Computed values

Ni<sub>4</sub>CuIn [F-43m]
functional: r2SCAN
magnetisation: 0.19 T
spin polarisation at Fermi level: -34 %

RbMgH2F [P4/mmm], +2.25% uniaxial strain along [110], other dimensions held
functional: r2SCAN
lowest optical phonon at the zone centre (negative if imaginary): 147.4 cm⁻¹
mean electronic relative permittivity: 2.848
long-wavelength refractive index (mean over directions): 1.688

MgZrO<sub>3</sub> [R3c], (11-20) surface, terminated by half a layer of O over O, half a layer of O and Mg<sub>2</sub>Zr<sub>2</sub>, from the bulk band edges
functional: HSE06
surface ionization energy: 8.2 eV

Ni3Sb [Pmmn]
functional: Ziman's formula (on r2SCAN's electron-phonon coupling, with PBEsol's spin-orbit correction)
rise of the phonon-limited resistivity with temperature at 300 K: 0.361 % per K

Fe<sub>2</sub>HfGe [Fm-3m]
functional: r2SCAN
net moment: 0.0 μB per atom

C<sub>12</sub>H<sub>9</sub>BrN<sub>2</sub> [P-1]
functional: r2SCAN+rVV10
energy above hull: 202 meV/atom
cohesive energy: 5.23 eV/atom
density: 1.72 g/cm³

Mo<sub>2</sub>IrPt<sub>5</sub> [Amm2]
functional: LDA
density of states within about 0.2 eV of the Fermi level: 0.814 states/eV per atom

Rb<sub>2</sub>Mn<sub>3</sub>Br<sub>8</sub> [R-3m]
functional: r2SCAN+U+rVV10
calculated band gap: 3.5 eV